Calculated properties

According to optB88-vdW, Xe (P63/mmc) (at 4 GPa) has an enthalpy relative to the fcc phase of -0.32 meV/atom.